{"compound": "CaCu2In", "space_group": "Fm-3m, No. 225", "method": "PET-OMAD-S (machine-learned potential)", "lowest zone-center optical phonon frequency (negative if imaginary) [cm^-1]": 77.94}
{"compound": "Au2AsPS8", "space_group": "C2, No. 5", "method": "DFT (r2SCAN)", "lowest zone-center optical phonon frequency (negative if imaginary) [cm^-1]": 68.17}
{"compound": "Li6As2O6SeS", "space_group": "R3, No. 146", "method": "MACE-MPA-0 (machine-learned potential)", "remark": "doubtful: it relaxed to a cell whose proportions differ from the given one's by over 8%", "lowest zone-center optical phonon frequency (negative if imaginary) [cm^-1]": 36.64}
{"compound": "Zr2Pt2GaSb", "space_group": "I-42d, No. 122", "system": "pressure: 2 GPa", "method": "PET-MAD-S 1.6 (machine-learned potential)", "lowest zone-center optical phonon frequency (negative if imaginary) [cm^-1]": 93.90}
{"compound": "Al4PAs2Sb", "space_group": "I-42m, No. 121", "method": "GFN1-xTB (tight binding)", "lowest zone-center optical phonon frequency (negative if imaginary) [cm^-1]": 43.57}
{"compound": "lithium niobite (LiNbO2)", "method": "hybrid DFT (HSE06)", "lowest zone-center optical phonon frequency (negative if imaginary) [cm^-1]": 68.46}
{"compound": "Ag2InAlSeS3", "space_group": "P1, No. 1", "method": "PET-OMat-S (machine-learned potential)", "lowest zone-center optical phonon frequency (negative if imaginary) [cm^-1]": 30.75}
{"compound": "pyrochlore Sc2Si2O7", "space_group": "Fd-3m", "system": "-3% biaxial strain in the (111) plane", "method": "DFT (PBEsol)", "remark": "doubtful: two programs disagree under PBEsol", "lowest zone-center optical phonon frequency (negative if imaginary) [cm^-1]": -63.66}
{"compound": "K3RbBeAs2", "space_group": "R3m, No. 160", "system": "in the K3RbBeP2 lattice", "method": "DFT (r2SCAN)", "lowest zone-center optical phonon frequency (negative if imaginary) [cm^-1]": 38.38, "direction-averaged optical dielectric constant": 4.223, "zero-frequency electronic refractive index (directional average)": 2.055}
{"compound": "Ru2Pt3", "space_group": "R-3m", "system": "+2.4% biaxial strain in the (0001) plane", "method": "DFT (PBEsol)", "lowest zone-center optical phonon frequency (negative if imaginary) [cm^-1]": 58.88}
{"compound": "Pb4STe3", "space_group": "C2/m", "system": "+0.75% uniaxial strain along [010]", "method": "DFT (r2SCAN)", "lowest zone-center optical phonon frequency (negative if imaginary) [cm^-1]": -33.73}
{"compound": "SiBr2Cl", "space_group": "C2/m, No. 12", "system": "pressure: 1.5 GPa", "method": "r²SCAN+D3(BJ)", "lowest zone-center optical phonon frequency (negative if imaginary) [cm^-1]": 31.93}
{"compound": "GdAgOSe", "space_group": "P4/nmm, No. 129", "method": "DFT (PBEsol)", "lowest zone-center optical phonon frequency (negative if imaginary) [cm^-1]": 35.30}
{"compound": "SrLaAgSe3", "space_group": "Cmcm, No. 63", "method": "SevenNet-0 (machine-learned potential)", "lowest zone-center optical phonon frequency (negative if imaginary) [cm^-1]": 27.52}
{"compound": "PtIr2Cu3", "space_group": "P-6m2", "system": "on the lattice of PtNi2Cu3", "method": "DFT (PBEsol)", "lowest zone-center optical phonon frequency (negative if imaginary) [cm^-1]": 52.55}
{"compound": "Co2ZrGe2", "space_group": "I4/mmm", "system": "-0.8% biaxial strain in the (110) plane", "method": "hybrid DFT (HSE06)", "lowest zone-center optical phonon frequency (negative if imaginary) [cm^-1]": 149.3}
{"compound": "YPb2SbO6", "space_group": "C2/m, No. 12", "system": "shear strain of +3% between the [001] and [010] directions", "method": "DFT (PBEsol)", "lowest zone-center optical phonon frequency (negative if imaginary) [cm^-1]": -34.66}
{"compound": "La2AgAuIn2Ga4", "space_group": "C2, No. 5", "method": "PET-OMat-S (machine-learned potential)", "lowest zone-center optical phonon frequency (negative if imaginary) [cm^-1]": 37.49}
{"compound": "AgHfNbO5", "space_group": "C2/c, No. 15", "method": "DFT (PBEsol)", "lowest zone-center optical phonon frequency (negative if imaginary) [cm^-1]": -45.48, "direction-averaged optical dielectric constant": 4.406, "zero-frequency electronic refractive index (directional average)": 2.099}
{"compound": "LaPtSi", "space_group": "I4_1md, No. 109", "system": "(001) in-plane biaxial strain of -0.5%", "method": "DFT (r2SCAN)", "lowest zone-center optical phonon frequency (negative if imaginary) [cm^-1]": 70.53}
{"compound": "CdZn4Te5", "space_group": "R3m", "method": "Stillinger-Weber (force field)", "lowest zone-center optical phonon frequency (negative if imaginary) [cm^-1]": 30.43}
{"compound": "BaIrNiCu", "space_group": "R3m, No. 160", "system": "+1.6% biaxial strain parallel to (0001), zero out-of-plane strain", "method": "PET-OMat-S (machine-learned potential)", "lowest zone-center optical phonon frequency (negative if imaginary) [cm^-1]": 46.05}
{"compound": "Zr2AgAl2", "space_group": "P4/mbm, No. 127", "method": "DFT (PBEsol)", "lowest zone-center optical phonon frequency (negative if imaginary) [cm^-1]": 73.02}
{"compound": "GaAl3N3P", "space_group": "Cm, No. 8", "system": "(010) in-plane biaxial strain of +3%", "method": "DFT (r2SCAN)", "lowest zone-center optical phonon frequency (negative if imaginary) [cm^-1]": 145.3}
{"compound": "tantalum ditelluride", "space_group": "R3m, No. 160", "method": "r²SCAN+rVV10", "lowest zone-center optical phonon frequency (negative if imaginary) [cm^-1]": 103.0}
{"compound": "TaCo2Ni", "space_group": "P4/mmm", "method": "DFT (r2SCAN)", "lowest zone-center optical phonon frequency (negative if imaginary) [cm^-1]": 163.1}
{"compound": "V2Cu3", "space_group": "I4/mmm, No. 139", "method": "DFT (r2SCAN)", "lowest zone-center optical phonon frequency (negative if imaginary) [cm^-1]": 120.0}
{"compound": "Ba4SeS2Te", "space_group": "Pmmm", "system": "+1.5% uniaxial strain along [001], other dimensions held", "method": "DFT (PBEsol)", "lowest zone-center optical phonon frequency (negative if imaginary) [cm^-1]": 37.03, "direction-averaged optical dielectric constant": 5.430, "zero-frequency electronic refractive index (directional average)": 2.330}
{"compound": "MgZn4Se2Te3", "space_group": "R3m, No. 160", "method": "HSE12", "lowest zone-center optical phonon frequency (negative if imaginary) [cm^-1]": 29.22}
{"compound": "NbSnS2Se2", "space_group": "P-6m2, No. 187", "system": "pressure: 1 GPa", "method": "HSE06+D3(BJ)", "lowest zone-center optical phonon frequency (negative if imaginary) [cm^-1]": 17.82}
{"compound": "Ba4BiAs3O10", "space_group": "P1, No. 1", "system": "in the Ba4BiSb3O10 lattice", "method": "DFT (PBEsol)", "lowest zone-center optical phonon frequency (negative if imaginary) [cm^-1]": 39.59, "direction-averaged optical dielectric constant": 4.486, "zero-frequency electronic refractive index (directional average)": 2.118}
{"compound": "TaPdGeSi", "space_group": "Pmn2_1, No. 31", "method": "DFT (PBEsol)", "lowest zone-center optical phonon frequency (negative if imaginary) [cm^-1]": 70.31}